Crystal, Symmetry, Functional, Remark, Magnetic moment [μB per formula unit]
CdTaF7, Cmcm, r2SCAN meta-GGA, -, 0.00
rhombohedral KTi4O3N2, "R-3m, No. 166", r2SCAN+rVV10, -, 0.00
rhombohedral Fe2NF, "R-3m, No. 166", LAK, another spin order may be lower, 6.86
tetragonal Cs4Pb8Sn, "I4mm, No. 107", r2SCAN+rVV10, -, 0.00
monoclinic Fe7Ga3, "C2/m, No. 12", r2SCAN+rVV10, -, 17.24
inverse Heusler Fe2CoGa, -, r2SCAN meta-GGA, -, 6.42
orthorhombic AlOF, "Pmn2_1, No. 31", r2SCAN meta-GGA, -, 0.00
TmTaRu2, Fm-3m, r2SCAN meta-GGA, 4f moments left out, 0.00
LaYI2Cl4, C2, HSE06 hybrid DFT, -, 0.00
tetragonal Rh5Te, "P4/nmm, No. 129", r2SCAN meta-GGA, -, 0.00
monoclinic RbAu2TaTe4, "P2, No. 3", r2SCAN meta-GGA, -, 0.00
rhombohedral TlNdSe2, "R-3m, No. 166", HSE06 hybrid DFT, 4f moments left out, 0.00